Computed values

* BaZnP (P6_3/mmc): GGA-PBE ρ_calc 5.21 g/cm3, signed distance to the hull of all other phases (positive above) 91 meV atom⁻¹, cohesive energy of the solid 2.86 eV/atom, Fermi-level density of states 0.63 per eV per atom